r²SCAN+rVV10 predicts that cubic InP(110) with an orthorhombic W₂C(010) overlayer has a closest atomic contact across the interface of 1.92 Å and an interface dipole potential of 0.01 eV.

r²SCAN gives Li₃TbHo₂Se₆ [C2/m] a number of 5d electrons per terbium atom in filled states of 1.9, a number of 5d electrons per holmium atom in filled states of 1.8, a number of 4p electrons per selenium atom in filled states of 4.9 and an occupied Se 4p band centre relative to the VBM of -1.89 eV.

r²SCAN predicts that Cd substituting for In (site 1 of 2) in Ag2In [P-62m] (11.1% Cd) (remark: doubtful: the k-mesh, or the interpolation on it, may be too coarse) has a density of states within about 0.4 eV of the Fermi energy of 0.245 states/eV per atom.

r²SCAN predicts that Ni5AuSn6 [R-3] has a lowest Γ-point phonon frequency excluding acoustic modes (imaginary reported as negative) of 71.10 1/cm.

r²SCAN+U predicts that brownmillerite-type Ca₂FeGaO₅ has a me* of 23.00 m₀.

r²SCAN+rVV10 predicts that TaNb2Te6 [Cm] has an avg. Bader charge (Ta) of 1.29 e, an avg. Bader charge (Nb) of 1.11 e and an avg. Bader charge (Te) of -0.59 e.

r²SCAN shifted to the HSE06 gap gives Cu5SnO4(BO3)2 [P21/c] an index of refraction at 589 nm along a principal axis tilted 10° from a of 1.93, an index of refraction along b at a wavelength of 589 nm of 2.15 and a refractive index (589 nm, 14° from c) of 2.15.

r²SCAN+rVV10 gives ScOI (scandium oxyiodide) [C2/m] a K0 of 37 GPa.

r²SCAN+rVV10 gives orthorhombic ScAlN₂(010) [wurtzite (10-10)] with a fcc Cu(100) overlayer a closest atomic contact across the interface of 2.00 Å and an interface dipole potential of 2.08 eV.

r²SCAN+U predicts that Cu₃Mn₃O₈ [P4₃2₁2] has a V/N of 10.2 Å³/atom.

GGA-PBEsol gives shandite-type Rh₃Pb₂S₂ (+1.6% biaxial strain in the (0001) plane) a density of states within about 0.2 eV of the Fermi energy of 0.584 states/eV per atom, an energy relative to the unstrained structure of 5.782 meV per atom and a mean in-plane stress σ∥ (positive = tensile) of 2.961 GPa.

GGA-PBEsol gives Ga₃AlNSb₃ [R3m] a reflectance R at λ = 589 nm of 38.79 %, a refractive index at a wavelength of 589 nm of 4.035, an extinction coefficient at 589 nm of 1.008, a refractive index at a wavelength of 193 nm of 0.968 and an extinction coefficient at 193 nm of 2.287.

r²SCAN+rVV10 gives LiHg₂Br₅ [P1] an energy separation between the two highest valence bands of 0.11 eV.

GGA-PBEsol predicts that BaP2O6 [P-31m] has a heat of formation of -2.43 eV per atom.

r²SCAN+rVV10 predicts that Cs2LiVS4 [Fddd] (remark: without LO-TO splitting) has a highest-frequency Γ mode without LO–TO splitting of 521 1/cm.

r²SCAN predicts that Ni₃S₈ [R-3] has an EFG Vzz (Ni) of 1.76 ×10²¹ V/m², an EFG asymmetry parameter η at the Ni site of 0.68, an absolute value of the nuclear quadrupole coupling constant of nickel of 6.89 MHz and a Ni NQR frequency ν_NQR (highest line) of 3.70 MHz.

r²SCAN predicts that KGdP₄O₁₂ [C2/c] (at 300 K) has a lattice component of thermal conductivity (κl) of 1.2 W/(m·K), a kL (no isotope scattering) of 1.2 W/(m·K), a lattice thermal conductivity at a grain size of 100 nm of 1.1 W/(m·K), a thermal diffusivity due to phonons of 0.60 mm²/s, a volumetric heat capacity at constant volume of 2.02 MJ/(m³ K) and a heat-capacity-weighted relative anharmonic linewidth (% of phonon frequency) of 4.3.

BEEF-vdW predicts that MoZrNbN₂ [R3m] (on the lattice of HfZrNbN2) has a density of states within about 0.2 eV of the Fermi energy of 0.475 states/eV per atom.

r²SCAN+rVV10 gives SrSnSe₃ [P2₁/c] an avg. Bader charge (Sr) of 1.56 e, an avg. Bader charge (Sn) of 1.32 e and an avg. Bader charge (Se) of -0.96 e.

r²SCAN+SOC predicts that Ag₃VS₄ [Pmn2₁] (remark: The undoped crystal's own electrons and holes change the coefficient by 10 μV/K or more up to 10¹⁸ per cm³ at 600 K and up to 10¹⁹ at 900 K, and the second set's often at heavier doping and lower temperature too. Those values hang on the gap, and on giving electrons and holes the same relaxation time. r2SCAN usually makes a gap too narrow. HSE06 gives these bands a gap of 1.38 eV) has an intrinsic conductivity normalised by the relaxation time τ at 600 K of 0.0041 ×10¹⁸ per Ω m s and an intrinsic conductivity normalised by the relaxation time τ at 900 K of 0.088 ×10¹⁸ per Ω m s.

r²SCAN predicts that PdPtF₆ [R-3] (+1% uniaxial strain along [0001], other dimensions held) has an average nearest-neighbor distance of 1.989 Å and a longest center-to-vertex distance in the F coordination polyhedron of 2.110 Å.

r²SCAN+rVV10 predicts that TlAgSbBr₆ [P-31c] has an unscreened Drude plasma frequency ħω_p of 1.44 eV, a lowest principal unscreened plasma frequency of 1.24 eV, a lowest-energy plasmon of 1.05 eV, a width of the transparent region above the plasmon frequency of 1.08 eV, a total solar absorptance of an opaque surface of 80 % and a T_lum (film thickness 10 nm) of 83 %.

r²SCAN gives CaLaMg2 [P4/mmm] a R at λ = 450 nm of 52 %, a R at λ = 550 nm of 60 %, a R at λ = 633 nm of 56 % and a R at λ = 650 nm of 58 %.

GGA-PBEsol predicts that Mg₄CdZnS₆ [P2/m] (remark: without LO-TO splitting) has a highest-frequency Γ mode without LO–TO splitting of 372 1/cm.

r²SCAN with HSE06 band edges gives an O-site vacancy in BaSr₃Ti₄O₁₂ [P4/mmm] (site 2h at 0.5 0.5 0.25, in the growth that favours it most) (remark: further charges may be stable; By its imaginary polar vibration the perfect crystal would distort at 0 K, and these numbers are for the undistorted form) an E_f(q = +2, EF = E_VBM) of -6.59 eV, an E_f(q = +1, EF = E_VBM) of -3.31 eV and an E_f(q = 0, EF = E_VBM) of -0.02 eV.

r²SCAN predicts that Ba₂HgSn [Fm-3m] has a total DOS at the Fermi energy calculated with SOC of 0.003 per eV per atom.

r²SCAN+rVV10 predicts that InCmBr6 [C2] has a distance to the convex hull of 41 meV per atom, a cohesive energy of 3.45 eV per atom, a crystallographic density Dx of 5.24 g/cm³, a total magnetic moment of 7 μB per formula unit and a heat of formation with spin-orbit effects included of -1.478 eV per atom.

r²SCAN+rVV10 shifted to the HSE06 gap gives CsTl₂AsCl₆ [R-3] a photon energy at which the direct absorption coefficient reaches 1 μm⁻¹ of 4.41 eV, a calculated optical absorption onset relative to Eg of 0.18 eV, a photon energy at which the direct absorption coefficient reaches 10 μm⁻¹ of 4.44 eV, an optical absorption coefficient for vertical transitions at a wavelength of 589 nm of 0.00 per μm and an ideal PCE at 0.5 μm absorber thickness (direct transitions only) of 0.0 %.

r²SCAN gives Mg₄Ir₇P₆ [Im-3m] an Ir 5d projected DOS at the Fermi level (states/eV per Ir atom) of 0.29 and a P 3p projected DOS at the Fermi level (states/eV per P atom) of 0.15.

GGA-PBEsol gives KPF₆ (potassium hexafluorophosphate) [Fm-3m] a crystallographic density Dx of 1.998 g/cm³, an average nearest-neighbor distance of 1.751 Å and a lattice parameter a of 8.489 Å. When KPF6 (α, cubic, Pa-3) is measured, the density is 2.591 g/cm³.

SOGGA11 predicts that CsRbNa2S2 [P4mm] has a lowest Γ-point phonon frequency excluding acoustic modes (imaginary reported as negative) of 25.00 1/cm, an average high-frequency dielectric constant of 3.672, a direction-averaged n(0) of 1.916 and a birefringence Δn (ne − no) of -0.136.

HSE06+D3 predicts that Hf4SnS9Se [P3m1] (at 8 GPa) has a lattice parameter a of 3.530 Å, a c lattice constant of 27.14 Å, a crystallographic density Dx of 6.806 g/cm³, an average nearest-neighbor distance of 2.504 Å, a shortest bond length from Se to its first coordination sphere of 2.607 Å and a longest center-to-vertex distance in the Se coordination polyhedron of 2.607 Å.